DFT results

titanium palladium phosphide (Ti$_2$PdP$_2$) (P6$_3$/mmc) by DFT (r2SCAN) => interband ε2 (3 eV) 12, interband ε2 (5 eV) 8.4
intermetallic Fe$_4$NiPt (Pmmm) by DFT (r2SCAN) => interband ε2 (3 eV) 14, interband ε2 (5 eV) 6.3